First-principles data

NiCoSrGe2 [I-4m2] | r²SCAN | C11 172 GPa | C12 22.2 GPa | C13 47.0 GPa | C33 83.5 GPa | C44 59.4 GPa | C66 44.1 GPa
AlGd3O6 [Cmc2_1] | r2SCAN and HSE06 | C44 61.6 GPa | C55 54.2 GPa | C66 49.8 GPa
MgHgCd2Se4 [I-42m] | r2SCAN+rVV10 and r2SCAN | C11 63.1 GPa | C12 47.4 GPa | C13 47.7 GPa | C33 64.3 GPa | C44 21.7 GPa | C66 21.7 GPa
GaInAg2Te4 [I-4] | r2SCAN+rVV10 | C16 -0.2 GPa